{"compound": "Nb2Si", "space_group": "P-62m", "method": "r²SCAN-L", "unit cell volume [Å³]": 148.4, "number of atoms in the cell": 9, "volume per atom [Å³]": 16.48}
{"compound": "LaSc2Si4", "space_group": "Immm", "method": "r²SCAN", "unit cell volume [Å³]": 275.1, "number of formula units Z": 2}
{"compound": "C4CaN4PbS4", "space_group": "C2", "method": "r²SCAN", "unit cell volume (28 atoms) [Å³]": 508.6}
{"compound": "PbS2Sn", "space_group": "C2/m", "method": "PBE", "unit cell volume [Å³]": 634.3, "number of formula units Z": 6}
{"compound": "NO5PrSrTc2", "space_group": "I222", "method": "r²SCAN", "volume of the conventional unit cell (Z = 2) [Å³]": 247.2}
{"compound": "Ca2MgTe3", "space_group": "Immm", "method": "WC", "unit cell volume [Å³]": 354.4, "number of formula units Z": 2}
{"compound": "delafossite CoO2Pd", "space_group": "R-3m", "method": "r²SCAN", "unit cell volume (hexagonal axes) [Å³]": 123.2, "number of atoms in the cell": 12}
{"compound": "GaHf4Rh", "space_group": "P4/mmm", "method": "r²SCAN", "unit-cell volume [Å³]": 114.9, "number of atoms in the cell": 6}
{"compound": "HfTiWC2", "space_group": "R3m", "method": "PBEsol", "unit cell volume (hexagonal axes) [Å³]": 184.3, "number of formula units Z": 3}
{"compound": "Fe2Si2Tm", "space_group": "I4/mmm", "method": "r²SCAN", "remark": "doubtful", "unit cell volume (Z = 2) [Å³]": 146.7}
{"compound": "BiInF4", "space_group": "C2/c", "method": "HSE03+SOC", "conventional cell volume [Å³]": 515.5, "number of formula units Z": 4}
{"compound": "LiThCu2P2", "space_group": "P-3m1", "method": "r²SCAN", "volume of the conventional unit cell (6 atoms) [Å³]": 96.84, "volume per atom [Å³]": 16.14}